DFT results

Ba3Pd2Ge4(110) (space group C2/m, No. 12), 15.9 Å slab / HSE12s / work function Φ: 2.99 eV